First-principles data

With r2SCAN+U+rVV10, we obtain for (NO₂)CoNF₄ [No. 8] a calculated density of 2.81 g/cm^3 and an energy above the lowest-energy combination of other phases of 37 meV/atom.